Computed values

1. C$_{10}$H$_{16}$ClN (P2$_{1}$, No. 4): r²SCAN+rVV10 elastic tensor component C$_{11}$ 16.4 GPa, elastic tensor component C$_{12}$ 7.5 GPa, elastic tensor component C$_{13}$ 5.8 GPa, elastic tensor component C$_{22}$ 14.9 GPa, elastic tensor component C$_{23}$ 7.4 GPa, elastic tensor component C$_{33}$ 16.9 GPa
2. Na$_{3}$MnCr$_{3}$S$_{8}$ (R$\bar{3}$m, No. 166): DFT-r2SCAN elastic tensor component C$_{11}$ 139 GPa, elastic tensor component C$_{12}$ 32.2 GPa, elastic tensor component C$_{13}$ 26.7 GPa, elastic tensor component C$_{33}$ 77.1 GPa, elastic tensor component C$_{44}$ 26.5 GPa, elastic tensor component C$_{14}$ -8.9 GPa
3. Lu$_{2}$O$_{2}$(O$_{2}$) (C2/m, No. 12): DFT-r2SCAN elastic tensor component C$_{11}$ 297 GPa, elastic tensor component C$_{12}$ 146 GPa, elastic tensor component C$_{13}$ 121 GPa, elastic tensor component C$_{22}$ 250 GPa, elastic tensor component C$_{23}$ 126 GPa, elastic tensor component C$_{33}$ 242 GPa
4. Sr$_{2}$VWO$_{6}$ (C2/m, No. 12): r²SCAN+U elastic tensor component C$_{44}$ 70.9 GPa, elastic tensor component C$_{55}$ 78.0 GPa, elastic tensor component C$_{66}$ 60.6 GPa, elastic tensor component C$_{15}$ 2.2 GPa, elastic tensor component C$_{25}$ -5.1 GPa, elastic tensor component C$_{35}$ 0.5 GPa
5. triarsenic acid (H$_{5}$As$_{3}$O$_{10}$) (P$\bar{1}$, No. 2): r²SCAN+rVV10 elastic tensor component C$_{24}$ -10.3 GPa, elastic tensor component C$_{25}$ -6.4 GPa, elastic tensor component C$_{26}$ -1.8 GPa, elastic tensor component C$_{34}$ 2.0 GPa, elastic tensor component C$_{35}$ -19.4 GPa, elastic tensor component C$_{36}$ -4.4 GPa
6. barium divanadate (Ba$_{2}$V$_{2}$O$_{7}$) (P$\bar{1}$, No. 2): DFT-r2SCAN elastic tensor component C$_{11}$ 87.3 GPa, elastic tensor component C$_{12}$ 11.9 GPa, elastic tensor component C$_{13}$ 31.3 GPa, elastic tensor component C$_{22}$ 87.8 GPa, elastic tensor component C$_{23}$ 31.8 GPa, elastic tensor component C$_{33}$ 123 GPa
7. La3AlSi2 (Pnma): DFT-r2SCAN elastic tensor component C$_{11}$ 112 GPa, elastic tensor component C$_{12}$ 33.4 GPa, elastic tensor component C$_{13}$ 33.7 GPa, elastic tensor component C$_{22}$ 113 GPa, elastic tensor component C$_{23}$ 27.3 GPa, elastic tensor component C$_{33}$ 63.9 GPa
8. Na6Sn2S7 (C2/c): DFT-r2SCAN elastic tensor component C$_{46}$ -4.3 GPa
9. BaSr$_{2}$In (P4mm, No. 99): DFT-r2SCAN elastic tensor component C$_{11}$ 31.8 GPa, elastic tensor component C$_{12}$ 5.8 GPa, elastic tensor component C$_{13}$ 10.5 GPa, elastic tensor component C$_{33}$ 26.9 GPa, elastic tensor component C$_{44}$ 12.0 GPa, elastic tensor component C$_{66}$ 12.1 GPa
10. LaY$_{5}$Se$_{6}$ (C2/m, No. 12): DFT-r2SCAN elastic tensor component C$_{44}$ 64.7 GPa, elastic tensor component C$_{55}$ 63.5 GPa, elastic tensor component C$_{66}$ 40.3 GPa, elastic tensor component C$_{15}$ -33.8 GPa, elastic tensor component C$_{25}$ 33.6 GPa, elastic tensor component C$_{35}$ -0.1 GPa
11. FeZn$_{5}$ (Cmmm, No. 65): DFT-r2SCAN elastic tensor component C$_{11}$ 162 GPa, elastic tensor component C$_{12}$ 79.7 GPa, elastic tensor component C$_{13}$ 81.5 GPa, elastic tensor component C$_{22}$ 171 GPa, elastic tensor component C$_{23}$ 83.1 GPa, elastic tensor component C$_{33}$ 162 GPa
12. C$_{8}$H$_{6}$Br$_{2}$CuN$_{2}$ (C2/m, No. 12): r²SCAN+rVV10 elastic tensor component C$_{11}$ 19.5 GPa, elastic tensor component C$_{12}$ 12.1 GPa, elastic tensor component C$_{13}$ 12.3 GPa, elastic tensor component C$_{22}$ 106 GPa, elastic tensor component C$_{23}$ 19.1 GPa, elastic tensor component C$_{33}$ 26.8 GPa
13. neodymium monotelluride (NdTe) (Fm$\bar{3}$m, No. 225): r²SCAN+rVV10 elastic tensor component C$_{11}$ 171 GPa, elastic tensor component C$_{12}$ 13.0 GPa, elastic tensor component C$_{44}$ 8.2 GPa
14. Magnéli phase Ti$_{9}$O$_{17}$: r²SCAN+U elastic tensor component C$_{44}$ 85.6 GPa, elastic tensor component C$_{55}$ 109 GPa, elastic tensor component C$_{66}$ 117 GPa, elastic tensor component C$_{14}$ -14.9 GPa, elastic tensor component C$_{15}$ 16.8 GPa, elastic tensor component C$_{16}$ 31.5 GPa
15. PtGe$_{3}$P$_{2}$ (P1, No. 1): DFT-r2SCAN elastic tensor component C$_{45}$ -7.3 GPa, elastic tensor component C$_{46}$ -18.4 GPa, elastic tensor component C$_{56}$ 4.5 GPa
16. Sc$_{6}$GeSi$_{2}$Se$_{3}$ (C2/m, No. 12): DFT-r2SCAN elastic tensor component C$_{46}$ -12.2 GPa